Crystal & Symmetry & System & Method & Result \\
\hline
ordered BeGeAs0.5P1.5 & C2 & - & r²SCAN & stiffness coefficient c44 81.6 GPa; stiffness coefficient c55 62.3 GPa; stiffness coefficient c66 81.3 GPa; stiffness coefficient c15 -13.9 GPa; stiffness coefficient c25 0.3 GPa; stiffness coefficient c35 14.6 GPa \\
mitrofanovite Pt3Te4 & R-3m & temp. 600 K & r2SCAN+rVV10 & median free path ℓ of the phonons that carry heat 25 nm; median phonon group velocity (heat-carrying modes) 1.7 km s⁻¹; κ-weighted median phonon relaxation time 12 ps \\
HfGe5N8 & I-4 & - & MS-PBEl & electron effective mass m* 0.22 m_e \\
Ba3ScRu2O9 & P-3m1 & neutral oxygen vacancy (next to 1 Ru and 1 Sc), cell size N_atoms = 30 & r²SCAN & average outward breathing displacement of the defect's nearest neighbours 0.029 angstrom; maximum atomic displacement in the host lattice 0.201 angstrom \\